Crystal  Space group  Case  Method  Remark  Result
BaAlGeH  P3m1  -  PBEsol  -  shear modulus (VRH average) 39.95 GPa; polycrystalline Young's modulus (Hill) 95.04 GPa; c$_{11}$ 129.5 GPa; c$_{12}$ 30.01 GPa; c$_{13}$ 26.04 GPa
NiAg$_3$  P$\bar{6}$m2  -  PET-OMat-S (machine-learned potential)  -  incompressibility 106 GPa
RuNiAl$_2$  P4/mmm  -  PET-OMat-S (machine-learned potential)  -  heat of formation -0.69 eV/atom
InBPSb  R3m  under biaxial strain of +3% in the (0001) plane  PBEsol  -  incompressibility 62 GPa
Bi4Sb2Se9  -  sheet  PET-OMAD-S (machine-learned potential)  -  heat of formation -0.33 eV/atom
Na$_3$TmHg$_2$Pb$_2$  R3m  -  r²SCAN  4f levels left out  computed energy band gap 0.00 eV
chalcopyrite ZGP  I$\bar{4}$2d  -  r2SCAN+rVV10  -  conduction-band effective mass 0.40 m0
Ca$_2$AuP$_2$  P4/mbm  -  r²SCAN  -  volume per atom 20.7 A^3/atom